Calculated properties

According to r2SCAN+rVV10, a random alloy of SnSeTe (Te fraction 0.375) in Pnma has a mean first-shell distance R for Sn–Se pairs of 2.77 angstrom and a mean first-shell distance R for Sn–Te pairs of 2.96 angstrom.